Computed values

* Pd5PtSn2 [Pbam]: r²SCAN interband ε2 (3 eV) 13, interband ε2 (5 eV) 6.3
* Hf3Al3C5 [P6_3/mmc]: r²SCAN interband ε2 (0.5 eV) 0.00, interband ε2 (0.75 eV) 0.00, interband ε2 (1 eV) 0.01, interband ε2 (1.25 eV) 0.33, interband ε2 (1.5 eV) 5.2, interband ε2 (2 eV) 12
* SmAsSe [P4/nmm]: r²SCAN interband ε2 (3 eV) 3.9, interband ε2 (5 eV) 9.6
* Sc3RuCu2 [Cmmm]: r²SCAN interband ε2 (3 eV) 9.2, interband ε2 (5 eV) 9.8
* Ti4V2Mo [R-3m]: r²SCAN interband ε2 (3 eV) 18, interband ε2 (5 eV) 9.1
* CsV2WO8 [P-3m1]: r2SCAN+U interband ε2 (3 eV) 0.31, interband ε2 (5 eV) 3.5
* Pd2Pt2Cu [R-3m]: r²SCAN interband ε2 (0.5 eV) 164, interband ε2 (0.75 eV) 84, interband ε2 (1 eV) 70, interband ε2 (1.25 eV) 42, interband ε2 (1.5 eV) 32, interband ε2 (2 eV) 19
* LaIr2Al2 [P4/nmm]: r²SCAN interband ε2 (3 eV) 17, interband ε2 (5 eV) 6.8
* SrScIn4O8 [R3m]: r²SCAN interband ε2 (3 eV) 0.89, interband ε2 (5 eV) 2.7
* Y2ZnAl2 [P4/mbm]: r²SCAN interband ε2 (0.5 eV) 65, interband ε2 (0.75 eV) 34, interband ε2 (1 eV) 33, interband ε2 (1.25 eV) 35, interband ε2 (1.5 eV) 31, interband ε2 (2 eV) 20
* LaPdAuZn [R3m]: r²SCAN interband ε2 (0.5 eV) 50, interband ε2 (0.75 eV) 43, interband ε2 (1 eV) 35, interband ε2 (1.25 eV) 23, interband ε2 (1.5 eV) 18, interband ε2 (2 eV) 11
* Hf3RhPd2Ga3 [P-6]: r²SCAN interband ε2 (0.5 eV) 8.7, interband ε2 (0.75 eV) 9.0, interband ε2 (1 eV) 22, interband ε2 (1.25 eV) 30, interband ε2 (1.5 eV) 26, interband ε2 (2 eV) 26